Within DFT (r2SCAN), Sr2ScTiO6 in C2/m is found to have a cell volume V (Z = 2) of 255.8 Å³. Within GFN1-xTB (tight binding), cubic PbSi3C4 in P-43m, #215 is found to have a unit cell volume (8 atoms) of 99.38 Å³ and a volume per atom of 12.42 Å³.